DFT results

## intermetallic CaGa₄Al₂ (Cmcm)
DFT (r2SCAN) results
mean Ca Bader volume: 14.3 Å3
mean Ga Bader volume: 24.5 Å3
mean Al Bader volume: 13.3 Å3

## Mn6ZnGaSn4 (P6/mmm)
MACE-MPA-0 (machine-learned potential) results
volume: 18.3 Å³ per atom